First-principles data

Nb3Cl8 (P-3m1), (0001) surface, ending in 3 Cl over Cl
functional: r2SCAN+rVV10
theoretical Eg,surf: 0.50 eV

orthorhombic La5 Mg6 Sr1 (Immm)
functional: DFT (r2SCAN)
worst-axis ρ0λ: 30.5 ×10⁻¹⁶ Ω m²
spin polarization of the current: -4 %

monoclinic C1 N1 V4 (P21/c)
functional: DFT (r2SCAN)
theoretical band-gap energy: 0.00 eV

monoclinic Cu1 Nb2 O6 (C2)
functional: DFT (r2SCAN)
300 K effective density of valence-band states NV: 3.5e+20 per cm³
E(VB) − E(VB−1) in the spin channel of the valence-band maximum: 0.06 eV
energy spacing ΔE between the α- and β-spin valence-band tops: 0.52 eV